Calculated properties

[HSE06] triclinic Fe2 Ni11 O14 (P-1, triclinic): unit cell volume = 254.3 Å³, number of formula units Z = 1
[r2SCAN] monoclinic C1 P2 Zr6 (C2/m, monoclinic): unit cell volume (Z = 2) = 327.6 Å³
[HSE06] rhombohedral Br6 Ge1 K2 Pb1 (R3, rhombohedral): unit cell volume (hexagonal axes, 30 atoms) = 1127 Å³
[r2SCAN+U] tetragonal As1 Fe1 O4 (I-4, tetragonal): unit cell volume (Z = 2) = 213.6 Å³
[r2SCAN+rVV10] Nb3TeI7 (R3m): unit cell volume (hexagonal axes) = 1082 Å³, number of formula units Z = 3
[rVV10] SnAsSe (Pnna): unit cell volume (Z = 8) = 723.7 Å³
[PET-OMat-S (machine-learned potential)] rhombohedral As4 Ga7 N3 (R3, rhombohedral): unit cell volume (hexagonal axes) = 741.5 Å³, number of formula units Z = 3
[r2SCAN] monoclinic Ag1 Au4 Mg1 (C2/m, monoclinic): unit cell volume (Z = 2) = 208.8 Å³, volume per atom = 17.40 Å³